Formula & Space group & System & Theory & Remark & Result & measured \\
\hline
LiAgBr$_4$ & No. 15 & - & DFT-HSE06 & - & calculated band gap 1.14 eV & - \\
CuAlTeSe & No. 9 & - & DFT-r2SCAN & - & incompressibility 63 GPa & - \\
MgO(110) (rock salt type)/Pt(001) interface & - & - & r2SCAN+rVV10 & this method failed a lab check: a work of adhesion's change between two substrates & work of separation 2.05 J m⁻²; metal–substrate work of adhesion W$_a$ (not exceeding 2σ_metal) 2.05 J m⁻²; contact angle (CA) 100 degrees & Pt on MgO: work of adhesion 1.51 J/m² ((100) face, solid metal particles, ultrahigh vacuum, GISAXS particle shape) \\
BaSrCa$_4$P$_4$ & No. 12 & - & PET-OMat-S+D3(BJ) (machine-learned potential) & - & cell volume per atom 28.8 Å³ per atom & - \\
Co$_4$RuNi & No. 187 & - & DFT-PBEsol & - & total magnetic moment per atom 1.09 μB per atom & - \\
GaSbI & C2/m & - & r2SCAN+rVV10 & - & energy above hull (E$_{hull}$) 98 meV per atom; cohesive energy of the solid 2.66 eV/atom; calculated density 4.88 g/cm^3; ΔE$_f$ with SOC -0.227 eV/atom & - \\
La$_2$Ag$_6$Ga$_3$ & No. 189 & - & DFT-r2SCAN & - & electronic DOS at the Fermi energy 0.41 per eV per atom & - \\
a-Al$_{0.8}$Ca$_{0.2}$O$_{1.298}$N$_{0.068}$ & - & - & r2SCAN+rVV10 & a learned potential made the glass & Born effective charge averaged over Al atoms 2.63 e; Born effective charge averaged over Ca atoms 2.37 e; Born effective charge averaged over N atoms -2.11 e; Born effective charge averaged over O atoms -1.88 e & - \\
CaTiIrO6 & P-31c & - & DFT-r2SCAN & - & energy separation to the next valence band of the same spin 0.00 eV & - \\
Mo$_2$Ru & No. 139 & - & DFT-r2SCAN & - & cell volume per atom 15.1 Å³ per atom & - \\
rhombohedral B$_4$C & - & C vacancy, 3a (0, 0, 0), allowed μ$_i$ giving the lowest defect ΔH$_f$ & r2SCAN with HSE06 band edges & - & formation energy in the 0 charge state with the Fermi level at the valence band maximum 0.12 eV; formation energy in the -1 charge state with the Fermi level at the valence band maximum 1.70 eV; formation energy in the -2 charge state with the Fermi level at the valence band maximum 4.28 eV & - \\
Al$_3$O$_3$N & No. 62 & free carriers (electrons) & r2SCAN+SOC & - & thermoelectric power at 900 K and a carrier density of 1e+18 cm⁻³ -512 uV/K; thermoelectric power at 900 K and a carrier density of 1e+19 cm⁻³ -316 uV/K; thermoelectric power at 900 K and a carrier density of 1e+20 cm⁻³ -139 uV/K & - \\
La3IrPt2Zn3 & P-62m & - & DFT-r2SCAN & - & ε$_1$ at 633 nm -6.6; imaginary dielectric function ε$_2$(633 nm) 12 & - \\
SrMgZnGe$_2$(1 0 0) slab & No. 119 & slab thickness = 6.6 Å & DFT-r2SCAN & - & mean nearest-neighbor separation 2.714 Å; film thickness t from the outermost nuclear positions 4.961 Å; minimum interatomic distance 2.479 Å & - \\
Ni$_2$Co$_3$RuSi$_4$ & No. 12 & - & OFR2 & - & density of states N(E) averaged over approximately E$_F$ ± 0.4 eV 0.594 states/eV per atom & - \\
Ba$_5$Mg(1 0 0) slab & No. 12 & slab thickness = 6.8 Å & DFT-r2SCAN & - & density of states N(E) averaged over approximately E$_F$ ± 0.2 eV 1.928 states/eV per atom & - \\
delafossite AgAlO2 & R-3m & +4.5% shear strain between [0001] and [11-20] & DFT-PBEsol & - & calculated direct band gap 2.783 eV & - \\
Hg2Zn5S5Te2 & R3m & - & DFT-PBEsol & - & C44 20.15 GPa; Poisson's ratio from the Hill-averaged bulk and shear moduli 0.332; longitudinal wave velocity of the polycrystalline aggregate 3.987 km s⁻¹; polycrystalline shear wave velocity 1.999 km s⁻¹; Debye temperature from elastic wave velocities 233.7 K & - \\
LaBi$_2$O$_4$I & No. 123 & - & MS2 & - & E$_f$ -2.04 eV/atom & - \\
InAsO4 & Cmmm & - & DFT-r2SCAN & - & incompressibility 200 GPa & - \\
LaBi$_7$Fe$_6$(BO$_3$)$_{14}$ & No. 148 & - & r2SCAN+U & - & maximum magnetic moment on an individual atom 4.05 μB; spontaneous magnetization 0.00 T; lowest energy among non-FM spin configurations, referenced to FM -6 meV per magnetic atom & - \\
HfZrNi$_2$Cu$_2$Al$_2$ & No. 115 & - & DFT-r2SCAN & - & total DOS at the Fermi energy calculated with SOC 0.39 per eV per atom; binding energy per atom relative to free atoms (SOC included) 4.98 eV/atom & - \\
MgIrZn(1 1 0) slab & No. 107 & slab thickness = 8.9 Å & DFT-HSE06 & - & calculated band gap 0.00 eV & - \\
Sc$_4$In$_3$Si & No. 25 & - & DFT-r2SCAN & - & lightness in the CIE L*a*b* color space 73; CIELAB a* (+ red, − green) -1; b* value 4; C* (CIELAB color) 4 & - \\